Compound	Symmetry	Theory	Result
BaPdO<sub>2</sub>	Cmcm	DFT (r2SCAN)	Pugh's ratio B/G 2.91; longitudinal acoustic velocity 4.35 km s⁻¹; transverse speed of sound 2.11 km s⁻¹; Debye velocity 2.38 km s⁻¹; Debye characteristic temperature 265 K; minimum lattice contribution to the thermal conductivity 0.67 W m-1 K-1
BaGeMoO<sub>6</sub>	P312	DFT (r2SCAN)	density-of-states mass of conduction electrons 1.2 mₑ; N<sub>C</sub> (300 K) 3.2e+19 per cm³; CB1–CB2 separation 1.20 eV; hole eff. mass 2.5 mₑ; density-of-states mass m<sub>d</sub>* for holes 3.7 mₑ; valence band effective density of states N<sub>v</sub> at room temperature 1.8e+20 per cm³